We ran r2SCAN+U+rVV10 on CsGeVCl₆ in P312, no. 149 and found that its calculated minimum direct band gap is 0.81 eV.
When Ga₂TiO₅ in Cmcm, no. 63 is calculated with GW (G₀W₀@r2SCAN), the calculated minimum direct band gap is 5.32 eV, the quasiparticle weight at the valence band maximum is 0.76, the quasiparticle weight at the conduction band minimum is 0.75, the calculated band-gap energy (incl. SOC) is 5.21 eV and the calculated lowest direct energy gap with spin–orbit effects is 5.32 eV.
When C₁₂H₂₀ in P-1, no. 2 is calculated with r2SCAN+rVV10, the calculated minimum direct band gap is 4.12 eV.
We ran hybrid DFT (HSE06) on Ca₂LuSbO₆ in R-3, no. 148 and found that its calculated minimum direct band gap is 5.85 eV.
We ran HISS on rock-salt PbS (on the r2SCAN+rVV10 structure) and found that its calculated minimum direct band gap is 0.97 eV. Measurements on it find a smallest direct gap of 0.41 eV (rocksalt, 300 K).
We ran hybrid DFT (HSE06) on C₉H₁₃NO₆ in P2₁, no. 4 and found that its calculated minimum direct band gap is 7.04 eV and its calculated band-gap energy (incl. SOC) is 7.04 eV.
When BaN2F in Pmmn is calculated with hybrid DFT (HSE06), the calculated minimum direct band gap is 0.22 eV.
We ran hybrid DFT (HSE06) on KFe(CO)3(CN)3 in R-3 and found that its calculated minimum direct band gap is 5.91 eV and its calculated band-gap energy (incl. SOC) is 5.90 eV.
We ran hybrid DFT (HSE06) on PuTeCl in P2₁/m, no. 11 and found that its calculated minimum direct band gap is 1.87 eV.
We ran hybrid DFT (HSE06) on LaHoH2I4 in P-6m2 (remark: 4f levels left out) and found that its calculated minimum direct band gap is 3.64 eV, its calculated band-gap energy (incl. SOC) is 3.43 eV and its calculated lowest direct energy gap with spin–orbit effects is 3.53 eV.
When IrGeAs in P2₁/c, no. 14 is calculated with hybrid DFT (HSE06), the calculated minimum direct band gap is 0.65 eV, the calculated band-gap energy (incl. SOC) is 0.32 eV and the calculated lowest direct energy gap with spin–orbit effects is 0.72 eV.
When Pu(HPO₃)₂ in P-3m1, no. 164 is calculated with hybrid DFT (HSE06), the calculated minimum direct band gap is 3.49 eV.
When CrTaF₆ in Fm-3m, no. 225 is calculated with hybrid DFT (HSE06), the calculated minimum direct band gap is 0.90 eV.
When MgCdS2 in Cm is calculated with hybrid DFT (HSE06), the calculated minimum direct band gap is 3.12 eV and the calculated band-gap energy (incl. SOC) is 3.12 eV.
We ran hybrid DFT (HSE06) on C₂₆H₃₂N₂O₂ in P1, no. 1 and found that its calculated minimum direct band gap is 3.25 eV and its calculated band-gap energy (incl. SOC) is 3.25 eV.
When C₄H₁₂Cl₄S₂Sn in P2₁/c, no. 14 is calculated with hybrid DFT (HSE06), the calculated minimum direct band gap is 3.83 eV, the calculated band-gap energy (incl. SOC) is 3.83 eV and the calculated lowest direct energy gap with spin–orbit effects is 3.83 eV.
We ran hybrid DFT (HSE06) on Ni(SCN)₂ in C2/m, no. 12 and found that its calculated minimum direct band gap is 3.18 eV.
We ran hybrid DFT (HSE06) on K₂PbTeO₆ in R3, no. 146 and found that its calculated minimum direct band gap is 3.21 eV, its calculated band-gap energy (incl. SOC) is 3.12 eV and its calculated lowest direct energy gap with spin–orbit effects is 3.22 eV.
When RbLa2C6O6N6Cl in P63/m is calculated with hybrid DFT (HSE06), the calculated minimum direct band gap is 6.05 eV and the calculated band-gap energy (incl. SOC) is 5.93 eV.
We ran PBE0 on La₃CuO₂S₃ in Pnma, no. 62 (on the r2SCAN structure) and found that its calculated minimum direct band gap is 2.53 eV.
When Ag₂GaCrF₈ in Cmmm, no. 65 is calculated with hybrid DFT (HSE06), the calculated minimum direct band gap is 4.06 eV.
When AgBi₂F₁₂ in P-1, no. 2 is calculated with r2SCAN+rVV10, the calculated minimum direct band gap is 1.13 eV and the calculated band-gap energy (incl. SOC) is 1.06 eV.
We ran hybrid DFT (HSE06) on C₁₈H₁₅Cl₃N₂Zn in P-1, no. 2 and found that its calculated minimum direct band gap is 3.21 eV and its calculated band-gap energy (incl. SOC) is 3.20 eV.
When scheelite-type NH₄TcO₄ is calculated with r2SCAN+rVV10, the calculated minimum direct band gap is 3.79 eV.